Calculated properties

At the r²SCAN level, Ni4B3 (Pnma) shows a DOS at EF of 0.39 per eV per atom. According to DD-r2SCANH, (COS)(PF5)7 (P3m1) has an offset of the lowest direct gap above the band gap computed with DD-r²SCANH of 0.00 eV. At the r2SCAN + spin-orbit coupling level, holes in Ti9SnO20 (C2/m) shows a max. power factor/τ (T = 300 K) of 6.0 ×10¹⁰ W/(m K² s), a max. power factor/τ (T = 600 K) of 14 ×10¹⁰ W/(m K² s) and a max. power factor/τ (T = 900 K) of 21 ×10¹⁰ W/(m K² s). According to r²SCAN, ordered Mg0.5Zn0.5S (Cm) has an average Mg Bader charge of 1.68 e, an average Zn Bader charge of 0.98 e and an average S Bader charge of -1.33 e.